* TaAlCsSi2N5 (P3): r²SCAN+rVV10 volume of the conventional unit cell 567.0 Å³, number of atoms in the cell 30
* BaSrCdPBi (Cmc21): HSE06 volume of the conventional unit cell 657.5 Å³, number of formula units Z 4
* InAlGa2As4 (I-4): PBEsol volume of the conventional unit cell (16 atoms) 383.4 Å³, volume per atom 23.96 Å³
* PtNiFe (Imm2): r²SCAN volume of the conventional unit cell 76.80 Å³, number of formula units Z 2
* TiSn2S2Se4 (C2/m): HSE06+D3 volume of the conventional unit cell (Z = 2) 439.1 Å³
* Ti3N2 (Immm): r²SCAN volume of the conventional unit cell (Z = 2) 113.4 Å³
* SnCo6La12 (Im-3): r²SCAN volume of the conventional unit cell (Z = 2) 1060 Å³
* Pd3AuCu4 (Pmm2): PBEsol volume of the conventional unit cell 106.8 Å³, number of atoms in the cell 8